DFT results

Calculations on TaBiC2 in R3m with PBE+D3(BJ) yield a unit cell volume (hexagonal axes) of 222.3 Å³ and a number of formula units Z of 3. With Stillinger-Weber (force field), we obtain for Hg5S3Te2 in I-4m2 a cell volume V of 564.5 Å³, a number of formula units Z of 2 and a volume per atom of 28.23 Å³. Calculations on Cd7S5Se2 in I-4m2 with GGA-PBEsol yield a unit-cell volume of 721.4 Å³ and a number of formula units Z of 2. With r²SCAN, we obtain for YFeO3 in Imma a unit cell volume (Z = 4) of 229.0 Å³ and a volume per atom of 11.45 Å³. With r²SCAN, we obtain for Y2Rh2Zn in C2/c a volume of the unit cell of 397.5 Å³ and a number of formula units Z of 4. Calculations on Cu7Hg in Fm-3m with OFR2 yield a unit cell volume (32 atoms) of 401.0 Å³. With GGA-PBEsol, we obtain for Cu2In2S3Se in C2 a cell volume V of 345.4 Å³ and a number of formula units Z of 2. Calculations on AlLaZnIn2 in I4mm with WC yield a volume of the unit cell (Z = 2) of 227.0 Å³.